DFT results

Cu2 Mn5 Nd1 O12 (Immm) / DFT (r2SCAN) / unit-cell volume: 392.8 Å³ / number of formula units Z: 2
Co3 Fe1 (P3̄m1) / MEAM (force field) / unit cell volume: 89.81 Å³ / number of atoms in the cell: 8 / volume per atom: 11.23 Å³
rock-salt plutonium antimonide / SevenNet-0 (machine-learned potential) / conventional cell volume (Z = 4): 245.2 Å³ / volume per atom: 30.65 Å³
KI (Pm-3m) / DFT (r2SCAN) / conventional cell volume: 79.10 Å³ / number of formula units Z: 1 / volume per atom: 39.55 Å³
NbWSSe3 (P3m1) / DFT (LDA) / unit cell volume (Z = 1): 116.3 Å³ / volume per atom: 19.39 Å³
Ba1 Gd1 Nb1 O6 Sr1 (P1̄) / DFT (r2SCAN) / unit-cell volume: 297.8 Å³ / number of atoms in the cell: 20 / volume per atom: 14.89 Å³
F6 Tl1 U1 (R3̄) / SevenNet-l3i5 (machine-learned potential) / volume of the unit cell (hexagonal axes): 466.3 Å³ / number of formula units Z: 3
Cu1 Ni1 V2 (P4/mmm) / hybrid DFT (HSE06) / cell volume V: 47.70 Å³ / number of formula units Z: 1
Cu4 In1 Sb1 (F4̄3m) / DFT (r2SCAN) / unit-cell volume: 368.4 Å³ / number of atoms in the cell: 24
MnCr2MoO8 (Cmmm) / r2SCAN+U / unit-cell volume (Z = 2): 240.5 Å³
Cs₂Pt (caesium platinide) (Fm3̄m) / DFT (LDA) / volume of the conventional unit cell: 472.3 Å³ / number of formula units Z: 4
Eu1 Hg3 (P6₃/mmc) / PET-OMat-S (machine-learned potential) (remark: not the ground state) / unit cell volume (8 atoms): 214.1 Å³